Computed values

Task: estimate the Meep, on r2SCAN result for Bi4Ta6Nb13O13 (space group P4mm) (gap: HSE06).
Answer: mask's best-focus shift between two pitches 7.6 nm and contrast for dense lines and spaces on the mask 94.2 %